* Ga2Al2N3P (space group P3m1), biaxially strained by +1.6% in the (0001) plane, cell otherwise fixed: PET-OMat-S (machine-learned potential) lowest zone-center optical phonon frequency (negative if imaginary) 79.59 cm⁻¹
* NiCu2 (space group P-3m1), under uniaxial strain of +2.25% in the [11-20] direction: MEAM (force field) lowest zone-center optical phonon frequency (negative if imaginary) 101.5 cm⁻¹
* ordered In0.75Ga0.25As0.75Sb0.25 (space group Pm), under uniaxial strain of +1.5% in the [001] direction: PET-OMat-S (machine-learned potential) lowest zone-center optical phonon frequency (negative if imaginary) 33.04 cm⁻¹
* AgCdVSO3 (space group P1): PBEsol lowest zone-center optical phonon frequency (negative if imaginary) 53.78 cm⁻¹
* Sr3PBr3 (space group Pm-3m): r2SCAN lowest zone-center optical phonon frequency (negative if imaginary) 34.54 cm⁻¹, lattice thermal conductivity at room temperature, averaged over x, y and z 1.498 W/m-K, isotopically pure lattice thermal conductivity κ_pure at room temperature, averaged over x, y and z 1.503 W/m-K
* HgGa4Sb4Te (space group R3m), uniaxially strained by +2% along [11-20], zero transverse strain: PBEsol lowest zone-center optical phonon frequency (negative if imaginary) 21.63 cm⁻¹
* hexagonal close-packed aluminum, under uniaxial strain of -0.8% in the [0001] direction: vdW-DF2 lowest zone-center optical phonon frequency (negative if imaginary) 122.0 cm⁻¹
* Mo4ZrN4 (space group I4/m): SevenNet-l3i5 (machine-learned potential) lowest zone-center optical phonon frequency (negative if imaginary) 46.15 cm⁻¹
* CuPb2As3 (space group Cc), biaxially strained by +3% in the (010) plane, cell otherwise fixed: PET-MAD-S 1.6 (machine-learned potential) lowest zone-center optical phonon frequency (negative if imaginary) 39.24 cm⁻¹
* Pb5SnS2Te4 (space group Pm), -3.6% biaxial strain in the (100) plane, other dimensions held: r2SCAN lowest zone-center optical phonon frequency (negative if imaginary) 32.95 cm⁻¹
* ordered Cd0.25Zn0.75Te (space group P-4m2), biaxial ε∥ = +0.8%, (001) plane: PBEsol lowest zone-center optical phonon frequency (negative if imaginary) 37.31 cm⁻¹
* K6O2S (space group P-31m), at 6 GPa: HSE06 lowest zone-center optical phonon frequency (negative if imaginary) -105.9 cm⁻¹
* HfSi2C3 (space group Pmm2): PET-MAD-S 1.6 (machine-learned potential) lowest zone-center optical phonon frequency (negative if imaginary) 84.98 cm⁻¹, lattice thermal conductivity at room temperature, averaged over x, y and z 60.03 W/m-K, isotopically pure lattice thermal conductivity κ_pure at room temperature, averaged over x, y and z 64.69 W/m-K
* MgBiS2Br (space group C2/m): PBEsol lowest zone-center optical phonon frequency (negative if imaginary) 39.41 cm⁻¹
* wurtzite-stannite Cu2CdSiSe4, strained +2.25% in shear between [100] and [001]: PBEsol lowest zone-center optical phonon frequency (negative if imaginary) 38.37 cm⁻¹
* PNO (space group Cc): PET-MAD-S 1.6 (machine-learned potential) lowest zone-center optical phonon frequency (negative if imaginary) 212.8 cm⁻¹